First-principles data

[DFT-PBEsol] Zr7N in R-3: total spin moment = 0.00 μB/formula unit
[DFT (r2SCAN)] In2SeS2 in Cc: magnetic moment per formula unit = 0.00 μB